DFT results

Mg4 S2 Se1 Te1 [R3m] by r2SCAN -> volume of the unit cell (hexagonal axes, 24 atoms) 626.4 Å³, volume per atom 26.10 Å³
Al1 In1 Se2 [C2/m] by PET-OMAD-S (machine-learned potential) -> volume of the unit cell 452.2 Å³, number of formula units Z 4
Fe2 Ge2 Lu1 [I4/mmm] by r2SCAN -> volume of the unit cell (Z = 2) 161.4 Å³
Bi2 Br3 O4 Tl3 [P4/mmm] by r²SCAN+rVV10 -> volume of the unit cell 258.5 Å³, number of atoms in the cell 12